Calculated properties

We ran r2SCAN + SOC on ordered Zr0.5Ti2.5Mn2 (P4/mmm, #123) and found that its spin-only saturation magnetization μ₀M_s is 0.19 T.